## Ba2V2Te2O11 [P2_1/m]
r²SCAN+D4 results
unit cell volume (34 atoms): 547.1 Å³

## UOs2Si2 [I4/mmm]
GGA-PBEsol results
unit cell volume (Z = 2): 161.1 Å³

## Pb3Sn2S2Se3 [R-3m]
GGA-PBE results
unit cell volume (hexagonal axes): 839.0 Å³
number of formula units Z: 3

## CdIn2GeN4 [I-42m]
HSE06+D3 results
unit cell volume (Z = 2): 221.9 Å³
volume per atom: 13.87 Å³

## half-Heusler ZrIrAs [F-43m]
GGA-PBE results
unit cell volume (12 atoms): 233.2 Å³

## InAlO3 [R3m]
GGA-PBE results
cell volume V (hexagonal axes, Z = 3): 164.1 Å³

## NiAs-type MgTe [P6_3/mmc]
DFT-LDA results
unit-cell volume (4 atoms): 103.6 Å³

## TlVC2 [R3m]
GGA-PBE results
unit cell volume (hexagonal axes): 177.7 Å³
number of atoms in the cell: 12

## Ta3NbMo2 [I4/mmm]
r²SCAN results
unit-cell volume: 410.6 Å³
number of formula units Z: 4

## KBaTi4Si8O24 [C2/m]
r²SCAN results
unit cell volume: 924.2 Å³
number of formula units Z: 2
volume per atom: 12.16 Å³

## Cd8SeS3Te4 [Pm]
Stillinger-Weber (force field) results
conventional cell volume: 472.5 Å³
number of formula units Z: 1

## AgRu [R-3m]
vdW-DF2 results
volume of the conventional unit cell (hexagonal axes): 102.8 Å³
number of atoms in the cell: 6

## Tl2UO6 [Pbcn]
r²SCAN+rVV10 results
conventional cell volume (36 atoms): 511.2 Å³

## Tl2BaF8 [C2/m]
r²SCAN results
cell volume V: 304.0 Å³
number of atoms in the cell: 22

## InSb [P4/nmm]
DFT-LDA results
cell volume V: 104.3 Å³
number of formula units Z: 2
volume per atom: 26.07 Å³

## Pb3Se2Te [P-3m1]
PET-OMAD-S (machine-learned potential) results
unit cell volume (6 atoms): 180.1 Å³
volume per atom: 30.02 Å³